Calculated properties

Calculations on ordered InP₀.₅As₀.₅ (P4̄m2, tetragonal) with MACE-MPA-0+D3(BJ) (machine-learned potential) yield a unit cell volume (4 atoms) of 108.9 Å³ and a volume per atom of 27.23 Å³.
With SevenNet-l3i5 (machine-learned potential), we obtain for WNbGe₂Si₂ (Cm, monoclinic) a cell volume V (Z = 2) of 178.4 Å³.
With optB86b-vdW, we obtain for Zr4Si2CN (P-3m1) a cell volume (Z = 1) of 125.8 Å³ and a volume per atom of 15.73 Å³.
Calculations on CaFCl (P6₃/mmc, hexagonal) with SevenNet-0 (machine-learned potential) yield a unit cell volume of 110.5 Å³ and a number of atoms in the cell of 6.
Calculations on AlAg₂Ca₂ (C2/m, monoclinic) with DFT-r2SCAN yield a cell volume V of 491.2 Å³ and a number of atoms in the cell of 20.
Calculations on NiFeAs (P4/nmm, tetragonal) with DFT-r2SCAN yield a unit cell volume of 77.40 Å³, a number of atoms in the cell of 6 and a volume per atom of 12.90 Å³.
With DFT-r2SCAN, we obtain for ZnNiLa (P6̄2m, hexagonal) a cell volume (Z = 3) of 177.6 Å³.
With DFT-r2SCAN, we obtain for Ba2AgIn3Ge4 (P-4m2) a unit cell volume (10 atoms) of 259.2 Å³.
With r2SCAN+rVV10, we obtain for Sn₂Hf₅ (Ibam, orthorhombic) a cell volume V of 611.8 Å³, a number of formula units Z of 4 and a volume per atom of 21.85 Å³.
Calculations on Pd₄La₂GeSi₃ (P4̄m2, tetragonal) with DFT-r2SCAN yield a cell volume of 186.6 Å³ and a number of formula units Z of 1.
With PBEsol+D3, we obtain for Cd₃HgSeTe₃ (P3m1, trigonal) a unit cell volume of 259.0 Å³ and a number of atoms in the cell of 8.
With CHGNet 0.3.0 (machine-learned potential), we obtain for CaPb3 (Pm-3m) a cell volume (4 atoms) of 123.6 Å³.